Computed values

| compound | space group | theory | result |
|---|---|---|---|
| Ga₂LiNaCs₄Cl₁₂ | R3m, rhombohedral | MACE-MPA-0 (machine-learned potential) | conventional cell volume (hexagonal axes) 1750 Å³; number of atoms in the cell 60 |
| ZnCs₂Cl₂F₃ | Cmmm, orthorhombic | DFT-PBEsol | conventional cell volume (Z = 2) 354.1 Å³; volume per atom 22.13 Å³ |
| TiHf₂S₆ | P3̄m1, trigonal | rVV10 | unit cell volume 195.5 Å³; number of atoms in the cell 9 |
| EuNi2Sb2 | I4/mmm | r2SCAN+rVV10 | conventional cell volume (10 atoms) 201.9 Å³; volume per atom 20.19 Å³ |